Calculated properties

Crystal  Symmetry  Case  Theory  Remark  Result
cubic pyrochlore Bi2Ti2O7  -  p-type transport  r2SCAN + spin-orbit coupling  -  thermoelectric power at 900 K and a carrier density of 1e+18 cm⁻³ 881 μV K⁻¹; thermoelectric power at 900 K and a carrier density of 1e+19 cm⁻³ 682 μV K⁻¹; thermoelectric power at 900 K and a carrier density of 1e+20 cm⁻³ 484 μV K⁻¹; thermoelectric power at 900 K and a carrier density of 1e+21 cm⁻³ 284 μV K⁻¹
Ba2Pb  Pnma  n-type carriers  r2SCAN + spin-orbit coupling  The undoped crystal's own electrons and holes change the coefficient by 10 μV/K or more up to 10¹⁸ per cm³ at 300 K, up to 10¹⁹ at 600 K and up to 10²⁰ at 900 K, and the second set's often at heavier doping and lower temperature too. Those values hang on the gap, and on giving electrons and holes the same relaxation time. r2SCAN usually makes a gap too narrow  thermoelectric power at 900 K and a carrier density of 1e+18 cm⁻³ -96 μV K⁻¹; thermoelectric power at 900 K and a carrier density of 1e+19 cm⁻³ -120 μV K⁻¹; thermoelectric power at 900 K and a carrier density of 1e+20 cm⁻³ -166 μV K⁻¹; thermoelectric power at 900 K and a carrier density of 1e+21 cm⁻³ -90 μV K⁻¹
monoclinic ScOF  P21/c  n-type carriers  r2SCAN + spin-orbit coupling  -  thermoelectric power at 900 K and a carrier density of 1e+18 cm⁻³ -855 μV K⁻¹; thermoelectric power at 900 K and a carrier density of 1e+19 cm⁻³ -657 μV K⁻¹; thermoelectric power at 900 K and a carrier density of 1e+20 cm⁻³ -459 μV K⁻¹; thermoelectric power at 900 K and a carrier density of 1e+21 cm⁻³ -263 μV K⁻¹
Hg2SnSiAs4  I-4  n-type carriers  r2SCAN + spin-orbit coupling  The undoped crystal's own electrons and holes change the coefficient by 10 μV/K or more up to 10¹⁸ per cm³ at 300 K, up to 10¹⁸ at 600 K and up to 10¹⁹ at 900 K, and the second set's often at heavier doping and lower temperature too. Those values hang on the gap, and on giving electrons and holes the same relaxation time. r2SCAN usually makes a gap too narrow  thermoelectric power at 900 K and a carrier density of 1e+18 cm⁻³ -43 μV K⁻¹; thermoelectric power at 900 K and a carrier density of 1e+19 cm⁻³ -74 μV K⁻¹
LiMo2O5(AsO4)  Pmmn  n-type carriers  r2SCAN + spin-orbit coupling  -  thermoelectric power at 900 K and a carrier density of 1e+18 cm⁻³ -774 μV K⁻¹; thermoelectric power at 900 K and a carrier density of 1e+19 cm⁻³ -576 μV K⁻¹; thermoelectric power at 900 K and a carrier density of 1e+20 cm⁻³ -378 μV K⁻¹; thermoelectric power at 900 K and a carrier density of 1e+21 cm⁻³ -182 μV K⁻¹
AgPt2S4  P2/m  p-type transport  HSE06 + spin-orbit coupling  -  thermoelectric power at 900 K and a carrier density of 1e+18 cm⁻³ 608 μV K⁻¹; thermoelectric power at 900 K and a carrier density of 1e+19 cm⁻³ 450 μV K⁻¹; thermoelectric power at 900 K and a carrier density of 1e+20 cm⁻³ 260 μV K⁻¹; thermoelectric power at 900 K and a carrier density of 1e+21 cm⁻³ 112 μV K⁻¹
NbIrS4  Pmn21  holes  HSE06 + spin-orbit coupling  -  thermoelectric power at 900 K and a carrier density of 1e+18 cm⁻³ -162 μV K⁻¹; thermoelectric power at 900 K and a carrier density of 1e+19 cm⁻³ 376 μV K⁻¹; thermoelectric power at 900 K and a carrier density of 1e+20 cm⁻³ 325 μV K⁻¹; thermoelectric power at 900 K and a carrier density of 1e+21 cm⁻³ 146 μV K⁻¹
CaC6  R-3m  holes  HSE06 + spin-orbit coupling  -  thermoelectric power at 900 K and a carrier density of 1e+18 cm⁻³ -5 μV K⁻¹; thermoelectric power at 900 K and a carrier density of 1e+19 cm⁻³ -5 μV K⁻¹; thermoelectric power at 900 K and a carrier density of 1e+20 cm⁻³ -5 μV K⁻¹; thermoelectric power at 900 K and a carrier density of 1e+21 cm⁻³ -5 μV K⁻¹
ordered InTe0.5Se0.5  P-6m2  p-type transport  r2SCAN + spin-orbit coupling  The undoped crystal's own electrons and holes change the coefficient by 10 μV/K or more up to 10¹⁸ per cm³ at 600 K and up to 10¹⁹ at 900 K, and the second set's often at heavier doping and lower temperature too. Those values, of which some even have their sign reversed, hang on the gap, and on giving electrons and holes the same relaxation time. r2SCAN usually makes a gap too narrow. HSE06 gives these bands a gap of 0.59 eV  thermoelectric power at 900 K and a carrier density of 1e+19 cm⁻³ 266 μV K⁻¹; thermoelectric power at 900 K and a carrier density of 1e+20 cm⁻³ 152 μV K⁻¹; thermoelectric power at 900 K and a carrier density of 1e+21 cm⁻³ 56 μV K⁻¹
ordered Sr0.5Ca1.5Si  Pmc21  n-type carriers  r2SCAN + spin-orbit coupling  The undoped crystal's own electrons and holes change the coefficient by 10 μV/K or more up to 10¹⁹ per cm³ at 900 K, and the second set's often at heavier doping and lower temperature too. Those values hang on the gap, and on giving electrons and holes the same relaxation time. r2SCAN usually makes a gap too narrow. HSE06 gives these bands a gap of 0.81 eV  thermoelectric power at 900 K and a carrier density of 1e+18 cm⁻³ -315 μV K⁻¹; thermoelectric power at 900 K and a carrier density of 1e+19 cm⁻³ -352 μV K⁻¹; thermoelectric power at 900 K and a carrier density of 1e+20 cm⁻³ -202 μV K⁻¹; thermoelectric power at 900 K and a carrier density of 1e+21 cm⁻³ -106 μV K⁻¹
BaLu2O4  Pnma  n-type carriers  HSE06 + spin-orbit coupling  -  thermoelectric power at 900 K and a carrier density of 1e+18 cm⁻³ -584 μV K⁻¹; thermoelectric power at 900 K and a carrier density of 1e+19 cm⁻³ -387 μV K⁻¹; thermoelectric power at 900 K and a carrier density of 1e+20 cm⁻³ -198 μV K⁻¹; thermoelectric power at 900 K and a carrier density of 1e+21 cm⁻³ -61 μV K⁻¹
SrYAuTe3  P21/m  p-type transport  HSE06 + spin-orbit coupling  -  thermoelectric power at 900 K and a carrier density of 1e+18 cm⁻³ 435 μV K⁻¹; thermoelectric power at 900 K and a carrier density of 1e+19 cm⁻³ 363 μV K⁻¹; thermoelectric power at 900 K and a carrier density of 1e+20 cm⁻³ 182 μV K⁻¹; thermoelectric power at 900 K and a carrier density of 1e+21 cm⁻³ 58 μV K⁻¹
Tb2MgGe2  P4/mbm  p-type transport  HSE06  -  thermoelectric power at 900 K and a carrier density of 1e+18 cm⁻³ 5 μV K⁻¹; thermoelectric power at 900 K and a carrier density of 1e+19 cm⁻³ 5 μV K⁻¹; thermoelectric power at 900 K and a carrier density of 1e+20 cm⁻³ 5 μV K⁻¹; thermoelectric power at 900 K and a carrier density of 1e+21 cm⁻³ 5 μV K⁻¹
VFeRuAl  F-43m  n-type carriers  r2SCAN + spin-orbit coupling  The undoped crystal's own electrons and holes change the coefficient by 10 μV/K or more up to 10²⁰ per cm³ at 300 K, up to 10²⁰ at 600 K and up to 10²¹ at 900 K, and the second set's often at heavier doping and lower temperature too. Those values hang on the overlap, and on giving electrons and holes the same relaxation time. HSE06 gives these bands a gap of 0.71 eV  thermoelectric power at 900 K and a carrier density of 1e+18 cm⁻³ -6 μV K⁻¹; thermoelectric power at 900 K and a carrier density of 1e+19 cm⁻³ -8 μV K⁻¹; thermoelectric power at 900 K and a carrier density of 1e+20 cm⁻³ -19 μV K⁻¹; thermoelectric power at 900 K and a carrier density of 1e+21 cm⁻³ -69 μV K⁻¹
SrSi(AsO4)2  C2/m  n-type carriers  r2SCAN + spin-orbit coupling  -  thermoelectric power at 900 K and a carrier density of 1e+18 cm⁻³ -543 μV K⁻¹; thermoelectric power at 900 K and a carrier density of 1e+19 cm⁻³ -346 μV K⁻¹; thermoelectric power at 900 K and a carrier density of 1e+20 cm⁻³ -163 μV K⁻¹
SnP2S6  R3  n-type carriers  HSE06 + spin-orbit coupling  -  thermoelectric power at 900 K and a carrier density of 1e+18 cm⁻³ -671 μV K⁻¹; thermoelectric power at 900 K and a carrier density of 1e+19 cm⁻³ -474 μV K⁻¹; thermoelectric power at 900 K and a carrier density of 1e+20 cm⁻³ -288 μV K⁻¹; thermoelectric power at 900 K and a carrier density of 1e+21 cm⁻³ -128 μV K⁻¹
Ca3MoO6  P21/c  p-type transport  r2SCAN + spin-orbit coupling  The holes are so heavy that they may hop rather than move in bands, which the calculation assumes  thermoelectric power at 900 K and a carrier density of 1e+18 cm⁻³ 857 μV K⁻¹; thermoelectric power at 900 K and a carrier density of 1e+19 cm⁻³ 659 μV K⁻¹; thermoelectric power at 900 K and a carrier density of 1e+20 cm⁻³ 460 μV K⁻¹; thermoelectric power at 900 K and a carrier density of 1e+21 cm⁻³ 261 μV K⁻¹
SrPO3F  P21/c  n-type carriers  r2SCAN + spin-orbit coupling  -  thermoelectric power at 900 K and a carrier density of 1e+18 cm⁻³ -545 μV K⁻¹; thermoelectric power at 900 K and a carrier density of 1e+19 cm⁻³ -348 μV K⁻¹; thermoelectric power at 900 K and a carrier density of 1e+20 cm⁻³ -164 μV K⁻¹
C10H8AgClN2  C2/c  p-type transport  r2SCAN + spin-orbit coupling  -  thermoelectric power at 900 K and a carrier density of 1e+18 cm⁻³ 763 μV K⁻¹; thermoelectric power at 900 K and a carrier density of 1e+19 cm⁻³ 566 μV K⁻¹; thermoelectric power at 900 K and a carrier density of 1e+20 cm⁻³ 366 μV K⁻¹; thermoelectric power at 900 K and a carrier density of 1e+21 cm⁻³ 160 μV K⁻¹
Te  R-3  n-type carriers  HSE06 + spin-orbit coupling  -  thermoelectric power at 900 K and a carrier density of 1e+18 cm⁻³ -86 μV K⁻¹; thermoelectric power at 900 K and a carrier density of 1e+19 cm⁻³ -455 μV K⁻¹; thermoelectric power at 900 K and a carrier density of 1e+20 cm⁻³ -325 μV K⁻¹; thermoelectric power at 900 K and a carrier density of 1e+21 cm⁻³ -151 μV K⁻¹
Cs2PoBr6  Fm-3m  p-type transport  r2SCAN + spin-orbit coupling  -  thermoelectric power at 900 K and a carrier density of 1e+18 cm⁻³ 775 μV K⁻¹; thermoelectric power at 900 K and a carrier density of 1e+19 cm⁻³ 576 μV K⁻¹; thermoelectric power at 900 K and a carrier density of 1e+20 cm⁻³ 377 μV K⁻¹; thermoelectric power at 900 K and a carrier density of 1e+21 cm⁻³ 177 μV K⁻¹
Ca4Te2SeS  P2/m  p-type transport  r2SCAN + spin-orbit coupling  -  thermoelectric power at 900 K and a carrier density of 1e+18 cm⁻³ 568 μV K⁻¹; thermoelectric power at 900 K and a carrier density of 1e+19 cm⁻³ 373 μV K⁻¹; thermoelectric power at 900 K and a carrier density of 1e+20 cm⁻³ 196 μV K⁻¹; thermoelectric power at 900 K and a carrier density of 1e+21 cm⁻³ 84 μV K⁻¹
hexagonal antiperovskite Ba3SbN  P63/mmc  n-type carriers  HSE06 + spin-orbit coupling  -  thermoelectric power at 900 K and a carrier density of 1e+18 cm⁻³ -626 μV K⁻¹; thermoelectric power at 900 K and a carrier density of 1e+19 cm⁻³ -430 μV K⁻¹; thermoelectric power at 900 K and a carrier density of 1e+20 cm⁻³ -245 μV K⁻¹; thermoelectric power at 900 K and a carrier density of 1e+21 cm⁻³ -122 μV K⁻¹
Cu2HgGeTeS3  Cm  n-type carriers  HSE06 + spin-orbit coupling  -  thermoelectric power at 900 K and a carrier density of 1e+18 cm⁻³ -408 μV K⁻¹; thermoelectric power at 900 K and a carrier density of 1e+19 cm⁻³ -250 μV K⁻¹; thermoelectric power at 900 K and a carrier density of 1e+20 cm⁻³ -123 μV K⁻¹
TaON  I41md  n-type carriers  HSE06 + spin-orbit coupling  -  thermoelectric power at 900 K and a carrier density of 1e+18 cm⁻³ -561 μV K⁻¹; thermoelectric power at 900 K and a carrier density of 1e+19 cm⁻³ -364 μV K⁻¹; thermoelectric power at 900 K and a carrier density of 1e+20 cm⁻³ -177 μV K⁻¹
SrAg2SnSe2S2  C2  n-type carriers  r2SCAN + spin-orbit coupling  The undoped crystal's own electrons and holes change the coefficient by 10 μV/K or more up to 10¹⁸ per cm³ at 600 K and up to 10¹⁹ at 900 K, and the second set's often at heavier doping and lower temperature too. Those values hang on the gap, and on giving electrons and holes the same relaxation time. r2SCAN usually makes a gap too narrow. HSE06 gives these bands a gap of 0.83 eV  thermoelectric power at 900 K and a carrier density of 1e+18 cm⁻³ -66 μV K⁻¹; thermoelectric power at 900 K and a carrier density of 1e+19 cm⁻³ -243 μV K⁻¹; thermoelectric power at 900 K and a carrier density of 1e+20 cm⁻³ -139 μV K⁻¹; thermoelectric power at 900 K and a carrier density of 1e+21 cm⁻³ -77 μV K⁻¹
Ca3Si9B36C  R3m  electrons  r2SCAN + spin-orbit coupling  -  thermoelectric power at 900 K and a carrier density of 1e+18 cm⁻³ -614 μV K⁻¹; thermoelectric power at 900 K and a carrier density of 1e+19 cm⁻³ -416 μV K⁻¹; thermoelectric power at 900 K and a carrier density of 1e+20 cm⁻³ -224 μV K⁻¹; thermoelectric power at 900 K and a carrier density of 1e+21 cm⁻³ -87 μV K⁻¹
Mg3In2S6  R3  n-type carriers  HSE06 + spin-orbit coupling  -  thermoelectric power at 900 K and a carrier density of 1e+18 cm⁻³ -477 μV K⁻¹; thermoelectric power at 900 K and a carrier density of 1e+19 cm⁻³ -282 μV K⁻¹; thermoelectric power at 900 K and a carrier density of 1e+20 cm⁻³ -115 μV K⁻¹
ordered Ga0.5Al0.5Te  P-6m2  n-type carriers  r2SCAN + spin-orbit coupling  The undoped crystal's own electrons and holes change the coefficient by 10 μV/K or more up to 10¹⁸ per cm³ at 900 K, and the second set's often at heavier doping and lower temperature too. Those values hang on the gap, and on giving electrons and holes the same relaxation time. r2SCAN usually makes a gap too narrow. HSE06 gives these bands a gap of 1.10 eV  thermoelectric power at 900 K and a carrier density of 1e+18 cm⁻³ -362 μV K⁻¹; thermoelectric power at 900 K and a carrier density of 1e+19 cm⁻³ -422 μV K⁻¹; thermoelectric power at 900 K and a carrier density of 1e+20 cm⁻³ -232 μV K⁻¹; thermoelectric power at 900 K and a carrier density of 1e+21 cm⁻³ -92 μV K⁻¹
Sr2GeO4  P21/c  n-type carriers  HSE06 + spin-orbit coupling  -  thermoelectric power at 900 K and a carrier density of 1e+18 cm⁻³ -518 μV K⁻¹; thermoelectric power at 900 K and a carrier density of 1e+19 cm⁻³ -322 μV K⁻¹; thermoelectric power at 900 K and a carrier density of 1e+20 cm⁻³ -144 μV K⁻¹
Ta2PdSe6  C2/m  holes  HSE06 + spin-orbit coupling  -  thermoelectric power at 900 K and a carrier density of 1e+18 cm⁻³ -10 μV K⁻¹; thermoelectric power at 900 K and a carrier density of 1e+19 cm⁻³ -10 μV K⁻¹; thermoelectric power at 900 K and a carrier density of 1e+20 cm⁻³ -6 μV K⁻¹; thermoelectric power at 900 K and a carrier density of 1e+21 cm⁻³ 6 μV K⁻¹
La2B4O9  P-1  n-type carriers  r2SCAN + spin-orbit coupling  The electrons are so heavy that they may hop rather than move in bands, which the calculation assumes  thermoelectric power at 900 K and a carrier density of 1e+18 cm⁻³ -852 μV K⁻¹; thermoelectric power at 900 K and a carrier density of 1e+19 cm⁻³ -654 μV K⁻¹; thermoelectric power at 900 K and a carrier density of 1e+20 cm⁻³ -455 μV K⁻¹; thermoelectric power at 900 K and a carrier density of 1e+21 cm⁻³ -255 μV K⁻¹